Compound & Symmetry & Theory & Result \\
\hline
TlPI₄ & Cmmm, #65 & PET-OMAD-S (machine-learned potential) & unit-cell volume (12 atoms) 466.4 Å³ \\
Ta₈N₁₃ & Pmm2, #25 & DFT-r2SCAN & cell volume V (63 atoms) 817.7 Å³ \\
Ba2ScAuO6 & Fm-3m & DFT-r2SCAN & cell volume V 552.1 Å³; number of atoms in the cell 40 \\
Ge₂Sb₂S₅ & P-3m1, #164 & r2SCAN+rVV10 & volume of the conventional unit cell (9 atoms) 205.4 Å³ \\
WMo₂Se₄Te₂ & Cm, #8 & r2SCAN+D3(BJ) & volume of the unit cell 399.2 Å³; number of atoms in the cell 18 \\
Mn₃Al₃SiGe₂ & Amm2, #38 & DFT-r2SCAN & cell volume V (36 atoms) 448.4 Å³ \\
InGa2As3 & P3m1 & PET-MAD-S 1.6 (machine-learned potential) & unit cell volume (Z = 1) 148.2 Å³; volume per atom 24.71 Å³ \\
Sr2PbB3P3O15 & C2 & DFT-PBEsol & unit cell volume (48 atoms) 559.5 Å³ \\
LiGa(SeO₄)₂ & C2/m, #12 & DFT-r2SCAN & cell volume V 284.4 Å³; number of atoms in the cell 24 \\
HfZr2AlN & Cmcm & DFT-PBEsol & unit cell volume (Z = 4) 337.2 Å³; volume per atom 16.86 Å³ \\
LiCrSe₂ & R3m, #160 & r2SCAN+rVV10 & volume of the conventional unit cell (hexagonal axes, Z = 3) 238.2 Å³; volume per atom 19.85 Å³ \\
SrPt2As2 & P21/c & DFT-r2SCAN & volume of the unit cell (Z = 4) 401.1 Å³; volume per atom 20.05 Å³ \\
MgNb2O5 & Cmcm & DFT-PBEsol & cell volume 393.4 Å³; number of formula units Z 4 \\
Li3AsSSe3 & Cm & DFT-PBEsol & cell volume 359.1 Å³; number of formula units Z 2 \\
Pd₃Te₈ & R-3, #148 & r2SCAN+rVV10 & cell volume (hexagonal axes) 830.3 Å³; number of formula units Z 3 \\
Pb₃S₂Se & P-3m1, #164 & DFT-PBEsol & volume of the unit cell 318.9 Å³; number of formula units Z 2 \\